DFT results

With r²SCANh, we obtain for TlIn4Al6IrO18 (space group P312) a net magnetic moment of 0.0 μB/atom.
Calculations on Cs$_{3}$LaPu$_{2}$Se$_{6}$ (space group No. 12) with r²SCAN+rVV10 yield a nearest neighbours (Pu–Se) of 2.95 Å, a nearest neighbours (La–Se) of 3.02 Å and a nearest neighbours (Cs–Se) of 3.57 Å.
With r2SCAN, we obtain for Pd$_{6}$Sn$_{2}$Te (space group No. 189) a width of hyperbolic range of 0.00 eV and a mean interband ε2 from 800 to 2500 nm of 38.
Calculations on MnRh$_{2}$Ni$_{6}$ (space group No. 12) with SevenNet-0 (machine-learned potential) yield a lowest optical phonon at the zone centre (negative if imaginary) of 116.2 cm⁻¹.
With HSE06, we obtain for a vacant O site (VO) in amorphous Al$_{25}$O$_{62.5}$Si$_{12.5}$ (averaged over sites) (remark: this method failed its lab check; a learned potential made the glass; HSE06 spreads holes too much in silica) a transition level above valence band (-1/-2) of 5.21 eV, a transition level below conduction band (-1/-2) of 0.52 eV, a transition level above valence band (+2/0) of 3.40 eV, a transition level below conduction band (+2/0) of 2.33 eV, a transition level above valence band (0/-2) of 5.32 eV and a transition level below conduction band (0/-2) of 0.42 eV.
Calculations on ordered Cd$_{0.375}$Hg$_{0.25}$Zn$_{0.375}$S (space group No. 156) with Stillinger-Weber (force field) yield a lowest optical phonon at the zone centre (negative if imaginary) of 26.41 cm⁻¹.
Calculations on a vacant S site (VS) in 1T-ZrS$_{2}$ (space group No. 164) (under the most favorable growth conditions for the defect) with r²SCAN+rVV10 with HSE06 band edges (remark: further charges may be stable) yield a formation energy with Fermi level at valence band top (charge +2) of -0.29 eV.
Calculations on the (010) surface of Y2FeCrO6 (space group P21/c) (ending in 2 O over Y, from the bulk band edges) with r²SCAN+U yield a surface ionization energy of 5.6 eV.
Calculations on Ar (space group No. 223) with rVV10 yield a volume of 36 Å³/atom.
With r²SCAN+U, we obtain for Li$_{4}$NiNbO$_{6}$ (space group No. 5) a volume of 9 Å³/atom.
With r²SCAN+rVV10, we obtain for PtSSe on SnSb2Te4 a binding energy of 15.32 meV/Å², a spacing of 3.457 Å and an interface dipole of 0.158 eV.
With r2SCAN, we obtain for NaLi$_{2}$PS$_{4}$ (space group No. 121) an electron mass (in the ab plane) of 0.70 m_e and an electron mass (along c) of 0.55 m_e.
Calculations on Cs2PbO2 (space group P-1) with r²SCAN+rVV10 yield a mean on site force constant (Cs) of 40 N/m, a mean on site force constant (Pb) of 204 N/m and a mean on site force constant (O) of 100 N/m.
With r²SCAN with spin–orbit coupling, we obtain for electrons in AgZn2InS4 (space group I-42m) a Seebeck coefficient at 300 K (doping 1e+18 per cm³) of -272 μV/K, a Seebeck coefficient at 300 K (doping 1e+19 per cm³) of -106 μV/K and a Seebeck coefficient at 300 K (doping 1e+20 per cm³) of -29 μV/K.
With PBEsol, we obtain for Au$_{4}$AgSn$_{3}$ (space group No. 25) (uniaxial strain ∥ [001]: -1%) a density of states within about 0.2 eV of the Fermi level of 0.384 states/eV per atom.
Calculations on Na4TlCe3S8 (space group R-3m) with r2SCAN yield a states at the Fermi level of 0.98 per eV per atom.
With r²SCAN+rVV10, we obtain for the (11-23) surface of Sb2AsTe (space group R-3m) a surface energy of 0.3 J/m2.
Calculations on Er$_{5}$O$_{4}$(SeO$_{3}$)$_{2}$Cl$_{3}$ (space group No. 12) with HSE06 (remark: 4f levels left out) yield a computed least direct gap of 5.69 eV.
With r²SCAN+U, we obtain for Cd$_{2}$Mn$_{3}$O$_{8}$ (space group No. 12) (600 K) a cubic forces at classical thermal displacements percent of harmonic of 20, a four phonon percent of heat carrying phonons scattering of 10 and a tunnelling percent of conductivity of 9.
Calculations on FeSi15(CN2)8N16 (space group P1) with r2SCAN (remark: the magnetic order is undecided) yield a net magnetic moment of 0.1 μB/atom.
With r2SCAN, we obtain for Nb$_{3}$B$_{3}$C (space group No. 63) a plasma frequency of 3.97 eV, a rms Fermi velocity of 5.35 ×10⁵ m/s, a resistivity times mean free path of 17.6 ×10⁻¹⁶ Ω m², a lowest plasma frequency of 2.47 eV, a highest plasma frequency of 4.56 eV and a resistivity times mean free path along best axis of 13.4 ×10⁻¹⁶ Ω m².
Calculations on CsScH2As2O8 (space group P-1) with r2SCAN yield an energy above hull of 0.0 meV/atom, a cohesive energy of 4.62 eV/atom and a density of 3.83 g/cm³.
With DD-RSH-CAM, we obtain for interstitial H (H$_{\mathrm{i}}$) in ordered Mg$_{0.25}$Zn$_{0.75}$Se (space group No. 121) a transition level above valence band (+1/-1) of 2.21 eV and a transition level below conduction band (+1/-1) of 1.18 eV.
In experiments on unstrained SiO2 (amorphous), the electronic permittivity is 2.13. In experiments on unstrained SiO2 (amorphous, fused silica glass), the refractive index is 1.458 (at 589 nm). With r2SCAN, we obtain for SiO$_{2}$ (space group No. 122) (uniaxial strain ∥ [110]: +3%, transverse dimensions constant) a lowest optical phonon at the zone centre (negative if imaginary) of 121.3 cm⁻¹, a mean electronic relative permittivity of 2.120 and a long-wavelength refractive index (mean over directions) of 1.456.
With r2SCAN, we obtain for Cs$_{2}$YPu$_{3}$O$_{12}$ (space group No. 12) a formation energy of -2.7 eV/atom.
With r²SCAN+rVV10, we obtain for K$_{3}$TlPa$_{2}$Te$_{6}$ (space group No. 12) a mean Bader basin volume (K) of 22.9 Å³, a mean Bader basin volume (Tl) of 32.6 Å³, a mean Bader basin volume (Pa) of 24.1 Å³ and a mean Bader basin volume (Te) of 50.4 Å³.
Calculations on Ti$_{2}$Pt$_{9}$Al (space group No. 123) with r2SCAN yield an absorption of a small sphere in water (400 to 700 nm) of 7.1 μm²/μm³ and an absorption of a small sphere in water (700 to 1350 nm) of 2.8 μm²/μm³.
Calculations on CaMnO$_{2}$ (space group No. 59) with r²SCAN+U shifted to the HSE06 gap yield a refractive index at 589 nm (along a) of 1.98, a refractive index at 589 nm (along b) of 2.00 and a refractive index at 589 nm (along c) of 1.97.
Calculations on LiAgTiF$_{6}$ (space group No. 163) with HSE06 yield a computed least direct gap of 4.19 eV and a computed band gap with spin-orbit coupling of 4.08 eV.
With SevenNet-l3i5 (machine-learned potential), we obtain for Y2CN2O2 (space group P-3m1) a volume of 14 Å³/atom.
Calculations on orthorhombic CsDyZnSe3 (space group Cmcm, orthorhombic) with r²SCAN+rVV10 (remark: 4f levels left out) yield a computed band gap of 2.5 eV.
With r2SCAN, we obtain for In5Bi (space group R32) an absorption of a small sphere in water (400 to 700 nm) of 5.0 μm²/μm³ and an absorption of a small sphere in water (700 to 1350 nm) of 1.3 μm²/μm³.